crystal, symmetry, method, remark, magnetic moment [μB/formula unit]
TaCo5, Cmmm, PBEsol, -, 4.68
CoAu2Mo2Te5, P2_1/m, r2SCAN+rVV10, -, 1.02
Hf4CrN4, I4/m, r²SCAN, another spin order may be lower, 1.47
CrNbO4, I-4m2, HSE06, -, 3.00